Computed values

## wurtzite CdSe
DFT-PBEsol results
conventional cell volume: 112.5 Å³
number of atoms in the cell: 4

## Al2GaLa2As (space group Imm2)
DFT-PBEsol results
cell volume V: 276.2 Å³
number of atoms in the cell: 12

## AlZn2LiO4 (space group I-42m)
DFT-PBEsol results
unit cell volume: 174.6 Å³
number of atoms in the cell: 16

## Zn4Sb2Te3 (space group P-4)
r²SCAN+rVV10 results
cell volume: 1066 Å³
number of formula units Z: 4
volume per atom: 29.62 Å³